First-principles data

When monoclinic CuLaSeS in P21/c, #14 (absolute temperature 300 K) is calculated with r²SCAN, the wavenumber below which modes carry 50% of the heat in a polycrystal with 100 nm grains is 41 1/cm and the wavenumber below which modes carry 90% of the heat in a polycrystal with 100 nm grains is 164 1/cm. When monoclinic PrC12Br2 in C2/m, #12 is calculated with r2SCAN+rVV10, the average volume per atom is 14.2 Å^3/atom. We ran r²SCAN on tetragonal Ta-Cu-Zn compound Ta2CuZn in P4mm, #99 and found that its theoretical band gap with SOC is 0.00 eV. We ran HSE06 with r2SCAN's spin-orbit shift on GaSe on BiOBr and found that its theoretical band gap of BiOBr is 3.08 eV and its theoretical band gap of GaSe is 2.98 eV. When monoclinic Mn2Lu2Si2C in C2/m, #12 is calculated with r²SCAN, the bulk modulus K is 107 GPa. We ran r2SCAN with HSE06 band edges on a Mo-for-vanadium substitution in rhombohedral VCu3Te3S in R3m, #160 (remark: further charges may be stable) and found that its number of unpaired electrons in the +1 charge state is 0.00 and its number of unpaired electrons in the 0 charge state is 1. When monoclinic Ca-Pt-Al compound Ca3Pt4Al7 in C2/m, #12 is calculated with r²SCAN, the average volume per atom is 18.5 Å^3/atom. We ran r²SCAN on NaPdZn in Pmmm and found that its mass density is 4.96 g/cm³, its formation energy ΔE_cp relative to the most competing phases is 21 meV atom⁻¹, its atomization energy per atom is 2.59 eV per atom and its electronic DOS g(E_F) is 0.29 per eV per atom. We ran r2SCAN shifted to the HSE06 gap on K2MoO3(SeO3) in P21/c and found that its index of refraction at 26° to the a-axis for a wavelength of 589 nm is 1.79, its refractive index at 49° from [001] at a wavelength of 589 nm is 1.92 and its refractive index n_b at 589 nm is 1.95. We ran HSE06 with spin–orbit coupling on holes in monoclinic Bi3InSn2Se8 (bismuth indium tin selenide) in C2/m, #12 and found that its S at carrier concentration 1e+18 cm⁻³ and T = 600 K is -97 uV/K, its S at carrier concentration 1e+20 cm⁻³ and T = 600 K is 174 uV/K and its S at carrier concentration 1e+21 cm⁻³ and T = 600 K is 88 uV/K. We ran r²SCAN on monoclinic magnesium tungsten oxide in P2/c, #13 and found that its fixed-lattice dE_VBM/dT at room temperature is 0.33 meV/K, its zero-point renormalization of the valence band maximum at fixed lattice parameters is 289 meV and its phonon-induced shift of the valence band top at room temperature in a fixed cell is 336 meV. We ran r²SCAN on Ta4WRu3 in I4/mmm and found that its mean Bader atomic volume of tantalum is 13.7 Å^3, its mean Bader atomic volume of tungsten is 18.4 Å^3 and its mean Bader atomic volume of ruthenium is 18.2 Å^3. We ran r²SCAN on hexagonal Zr2PN in P63/mmc, #194 and found that its worst-axis resistivity scaling figure of merit ρ_0 × λ is 50.4 ×10⁻¹⁶ Ω m². When monoclinic GeSbP in Pm, #6 (absolute temperature 600 K) is calculated with r2SCAN+rVV10, the cubic anharmonic force as a percentage of the harmonic force at classical thermal displacements is 24, the 4ph percentage of the scattering rate of heat-carrying modes is 19 and the tunnelling contribution as a percentage of thermal conductivity is 1. When monoclinic Sc-Zr-Ni compound ScZrNi in Cm, #8 is calculated with r²SCAN, the mean Bader atomic volume of scandium is 13.5 Å^3, the mean Bader atomic volume of zirconium is 21.4 Å^3 and the mean Bader atomic volume of nickel is 22.2 Å^3. When triclinic Hf2MoO6 (hafnium molybdenum oxide) in P-1, #2 is calculated with Boltzmann equation in r2SCAN+U (remark: without scattering by spins), the ratio of κ_ph along the most conductive direction to that along the least conductive (300 K, Boltzmann equation, r²SCAN+U) is 1.68, the lattice thermal conductivity along the least conductive direction at room temperature (BTE, r2SCAN+U) is 15.02 W/(m K), the r2SCAN+U BTE lattice thermal conductivity κ_lat at room temperature, averaged over x, y and z is 19.38 W/(m K) and the mean phonon thermal conductivity κ_ph at room temperature and 20 nm grain size calculated using r2SCAN with a Hubbard U correction is 6.3 W/(m K).